Calculated properties

CrAu₄ (space group C2/m, monoclinic)
functional: DFT (LDA)
total spin moment per formula unit: 0.00 μB